First-principles data

| Compound | Space group | System | Functional | Remark | Result |
|---|---|---|---|---|---|
| AgGaS₂ | Pna2₁, #33 | interstitial sulfur | HSE06 | - | (+/0) donor level above the valence band 0.47 eV; (+/0) donor level below the conduction band 1.91 eV; (0/2-) transition level above the valence band 2.31 eV; (0/2-) transition level below the conduction band 0.07 eV |
| PtIn₆Ge₂O₉ | Fm3̄m, #225 | platinum antisite on the germanium site | r2SCAN with HSE06 band edges | - | (-/2-) double acceptor level above the valence band 1.42 eV; (-/2-) double acceptor level below the conduction band 1.13 eV; (2-/3-) triple acceptor level above the valence band 1.87 eV; (2-/3-) triple acceptor level below the conduction band 0.68 eV; (3-/4-) transition level above the valence band 2.17 eV; (3-/4-) transition level below the conduction band 0.38 eV |
| InGaZnO₄ | P2/m, #10 | missing indium atom, ordered alloy phase | HSE06 | the host may rearrange around v_In(0) | (0/2-) transition level above the valence band 1.38 eV; (0/2-) transition level below the conduction band 1.60 eV |
| ZnRhF₅ | C2/c, #15 | aluminum at the zinc position | r2SCAN with HSE06 band edges | further charges may be stable | (+/0) donor level above the valence band 1.98 eV; (+/0) donor level below the conduction band 1.25 eV |
| Na₄HgP₂ | R3̄m, #166 | lithium at the mercury position | r2SCAN+rVV10 with HSE06 band edges | further charges may be stable | (0/-) acceptor level above the valence band 0.67 eV; (0/-) acceptor level below the conduction band 0.92 eV |
| BaTa2O6 | P-31m | Dy on Ba's site | HSE06 | 4f levels left out | (+/-) transition level above the valence band 4.70 eV; (+/-) transition level below the conduction band 1.24 eV; (-/3-) transition level above the valence band 4.94 eV; (-/3-) transition level below the conduction band 1.00 eV |
| melt-quenched amorphous O₀.₆₃₆₄La₀.₁₈₁₈Hf₀.₁₈₁₈ | - | boron at the hafnium position, site-averaged | HSE06 | this method failed its lab check; a learned potential made the glass; the carrier often lies away from the defect | (0/-) acceptor level above the valence band 0.94 eV; (0/-) acceptor level below the conduction band 4.39 eV |
| SnO | Pmn21 | O vacancy | DD-RSH-CAM | further charges may be stable | (2+/+) double donor level above the valence band 0.75 eV; (2+/+) double donor level below the conduction band 1.66 eV; (+/0) donor level above the valence band 0.99 eV; (+/0) donor level below the conduction band 1.42 eV |
| Lu₄Hf₃O₁₂ | P1̄, #2 | hafnium antisite on the lutetium site, Wyckoff site 2i, x = 0.39, y = 0.7, z = 0.87 | r2SCAN with HSE06 band edges | further charges may be stable | (+/-) transition level above the valence band 5.36 eV; (+/-) transition level below the conduction band 0.84 eV |
| BaAs₂ | Pc, #7 | sulfur at the arsenic position, 2a position with (x, y, z) = (0.72, 0.15, 0.25) | HSE06 | further charges may be stable | (+/-) transition level above the valence band 0.63 eV; (+/-) transition level below the conduction band 0.19 eV |
| ordered Sr₀.₇₅Ca₀.₂₅HfO₃ | Pm, #6 | lithium at the calcium position | r2SCAN with HSE06 band edges | - | (0/-) acceptor level above the valence band 0.95 eV; (0/-) acceptor level below the conduction band 4.96 eV |
| Pr₂(HPO₃)₃·H₂O | P2₁/c, #14 | missing praseodymium atom, 4e Wyckoff site, (x, y, z) = (0.09, 0.21, 0.46) | r2SCAN with HSE06 band edges | 4f levels left out | (-/3-) transition level above the valence band 4.31 eV; (-/3-) transition level below the conduction band 3.12 eV |